Simulation summary

At the DFT (r2SCAN) level, CdHgO<sub>2</sub> (space group C2/m) shows a unit cell volume of 129.6 Å³ and a number of formula units Z of 2.

According to DFT (r2SCAN), Cu<sub>2</sub>SrSiS<sub>4</sub> (space group I-42m) has a unit cell volume of 315.8 Å³ and a number of atoms in the cell of 16.

At the DFT (PBE) level, CoMgNaF<sub>5</sub> (space group Cm) shows a unit cell volume (32 atoms) of 458.2 Å³.

According to DFT (LDA), NbHf<sub>3</sub>C<sub>4</sub> (space group Pm-3m) has a unit cell volume of 93.17 Å³ and a number of formula units Z of 1.

At the MS0 level, CuAu<sub>2</sub>As (space group P4/mmm) shows a unit cell volume of 63.57 Å³, a number of atoms in the cell of 4 and a volume per atom of 15.89 Å³.

At the DFT (PBEsol) level, Cd2MgBeS2Se2 (space group Pm) shows a unit cell volume (Z = 1) of 182.4 Å³ and a volume per atom of 22.81 Å³.

At the PET-OMAD-S (machine-learned potential) level, L12 ZrAl3 (space group Pm-3m) shows a unit cell volume (4 atoms) of 67.52 Å³ and a volume per atom of 16.88 Å³.

At the DFT (r2SCAN) level, InYO<sub>3</sub> (space group R3c) shows a unit cell volume (hexagonal axes) of 407.9 Å³ and a number of formula units Z of 6.

At the PBE+D4 level, In<sub>2</sub>SeS (space group P-6m2) shows a unit cell volume of 221.6 Å³ and a number of formula units Z of 2.

At the PBEsol+D3 level, Cs<sub>2</sub>SiCl<sub>5</sub>I (space group I4mm) shows a unit cell volume of 554.2 Å³, a number of formula units Z of 2 and a volume per atom of 30.79 Å³.

At the hybrid DFT (HSE06) level, Zn2GeSiAs4 (space group I-42m) shows a unit cell volume of 354.8 Å³, a number of formula units Z of 2 and a volume per atom of 22.18 Å³.

At the MACE-MPA-0+D3(BJ) (machine-learned potential) level, CsScS2 (space group P63/mmc) shows a unit cell volume of 201.6 Å³ and a number of formula units Z of 2.

According to PBE+D4, ordered Al<sub>0.5</sub>Ga<sub>0.5</sub>Sb (space group P-4m2) has a unit cell volume of 116.4 Å³ and a number of atoms in the cell of 4.

At the PBE+U level, NiTe<sub>2</sub>V<sub>2</sub>O<sub>10</sub> (space group P-1) shows a unit cell volume (Z = 1) of 184.5 Å³.

According to EAM (force field), Pb<sub>8</sub>AuPd (space group C222) has a unit cell volume (20 atoms) of 587.4 Å³.

At the DFT (PBEsol) level, BaSrHf2O6 (space group Cmmm) shows a unit cell volume of 281.1 Å³ and a number of atoms in the cell of 20.

According to DFT (PBEsol), In<sub>3</sub>Rh<sub>2</sub>La (space group P6/mmm) has a unit cell volume of 126.7 Å³ and a number of formula units Z of 1.

At the DFT (r2SCAN) level, TaTiS<sub>4</sub> (space group Cc) shows a unit cell volume of 1507 Å³ and a number of atoms in the cell of 72.

At the DFT (r2SCAN) level, Cu<sub>4</sub>Th<sub>3</sub>P<sub>4</sub>O<sub>2</sub> (space group I4/mmm) shows a unit cell volume of 418.3 Å³ and a number of atoms in the cell of 26.

According to DFT (r2SCAN), BiTaO4 (space group Pnna) has a unit cell volume (24 atoms) of 332.9 Å³.

At the DFT (r2SCAN) level, Bi<sub>3</sub>Sc<sub>4</sub>Te (space group Cmmm) shows a unit cell volume (Z = 2) of 427.8 Å³.

According to OFR2, cubic CoSe<sub>2</sub> (space group Pa-3) has a unit cell volume of 195.5 Å³ and a number of atoms in the cell of 12.

At the DFT (PBEsol) level, Li2MgGeO4 (space group C2/m) shows a unit cell volume of 141.1 Å³ and a number of atoms in the cell of 16.

According to DFT (PBE), CsCl-type NaF has a unit cell volume of 23.43 Å³ and a number of formula units Z of 1.

According to DFT (r2SCAN), BeCd<sub>4</sub>Te<sub>5</sub> (space group R3m) has a unit cell volume (hexagonal axes, 30 atoms) of 981.9 Å³.

According to r²SCAN+U, Cu2AuF6 (space group C2/c) has a unit cell volume (Z = 4) of 532.8 Å³ and a volume per atom of 14.80 Å³.

At the HSEsol level, AlCuMo (space group Fmmm) shows a unit cell volume (Z = 8) of 333.3 Å³ and a volume per atom of 13.89 Å³.

At the PET-MAD-S 1.6 (machine-learned potential) level, ordered CaS<sub>0.5</sub>Se<sub>0.5</sub> (space group P-6m2) shows a unit cell volume (4 atoms) of 120.3 Å³.

According to DFT (PBEsol), Al<sub>3</sub>Ti<sub>9</sub>CN<sub>2</sub> (space group P-3m1) has a unit cell volume (15 atoms) of 207.3 Å³.

According to r²SCAN+rVV10, Ga2B2N3As (space group Pmm2) has a unit cell volume (Z = 1) of 113.5 Å³.

According to r²SCAN+rVV10, As<sub>2</sub>Se<sub>3</sub> (space group R-3m) has a unit cell volume (hexagonal axes, 15 atoms) of 346.4 Å³.

According to OFR2, NiPdRb<sub>2</sub>H<sub>6</sub> (space group P-3m1) has a unit cell volume (10 atoms) of 145.5 Å³.